Computed values

crystal  symmetry  functional  result
C8H11FN6O7  Cc  r2SCAN+rVV10  C–F nearest-neighbor distance 1.34 angstrom; C–C nearest-neighbor distance 1.35 angstrom
Rb2PaBr4Cl2  C2/m  r2SCAN+rVV10  Pa–Cl nearest-neighbor distance 2.61 angstrom; Pa–Br nearest-neighbor distance 2.81 angstrom; Rb–Cl nearest-neighbor distance 3.32 angstrom
RnF4  P2_1/c  r2SCAN+rVV10  Rn–F nearest-neighbor distance 2.04 angstrom
Mg3Ni2In7  Cmmm  r2SCAN  Ni–In nearest-neighbor distance 2.61 angstrom; Mg–Ni nearest-neighbor distance 2.73 angstrom; Mg–In nearest-neighbor distance 2.97 angstrom
YbCoC2  Amm2  r2SCAN  C–C nearest-neighbor distance 1.37 angstrom; Co–C nearest-neighbor distance 1.90 angstrom; Yb–C nearest-neighbor distance 2.61 angstrom
FeRhI6  P-31m  r2SCAN+U+rVV10  Rh–I nearest-neighbor distance 2.69 angstrom; Fe–I nearest-neighbor distance 2.77 angstrom
EuAlSn  P6_3/mmc  r2SCAN  Al–Sn nearest-neighbor distance 2.75 angstrom; Eu–Al nearest-neighbor distance 3.09 angstrom; Eu–Sn nearest-neighbor distance 3.35 angstrom
Yb2HfH8  Imm2  r2SCAN  Hf–H nearest-neighbor distance 1.92 angstrom; Yb–H nearest-neighbor distance 2.20 angstrom
NbFe4Pt5  P4/mmm  r2SCAN  Fe–Pt nearest-neighbor distance 2.68 angstrom; Nb–Nb nearest-neighbor distance 2.76 angstrom
WTeSe  C2/m  r2SCAN+rVV10  W–Se nearest-neighbor distance 2.51 angstrom; W–Te nearest-neighbor distance 2.83 angstrom
DyMn12  I-4m2  r2SCAN  Mn–Mn nearest-neighbor distance 2.51 angstrom; Dy–Mn nearest-neighbor distance 3.13 angstrom
TmRuF7  P2_1/m  r2SCAN  Ru–F nearest-neighbor distance 1.86 angstrom; Tm–F nearest-neighbor distance 2.11 angstrom